We ran r2SCAN+rVV10 on Ni3PdSb3 (space group C2/c) and found that its average volume per atom is 16.5 Å³/atom.
We ran r2SCAN on LaAlIrO6 (space group P-31c) and found that its average volume per atom is 12.8 Å³/atom.
We ran r2SCAN on La2MgPd3P4 (space group P-4m2) and found that its average volume per atom is 18.6 Å³/atom.
When Ca3YV4O12 (space group Pm) is calculated with r2SCAN+U, the average volume per atom is 10.8 Å³/atom.